DFT results

Q: What does r2SCAN+rVV10 give for IrPtSnSiSb (P1)?
A: The total spin moment is 0.00 μB/formula unit.

Q: What does r2SCAN give for B2 MgTl (Pm-3m)?
A: The total spin moment is 0.00 μB/formula unit.

Task: estimate the r2SCAN result for calcium pyroniobate (Ca2Nb2O7) (Cmc21).
Answer: total spin moment 0.00 μB/formula unit

Task: estimate the PBEsol result for EuRhGe3 (I4mm) (remark: other calculations of this phase find no net moment).
Answer: total spin moment 6.72 μB/formula unit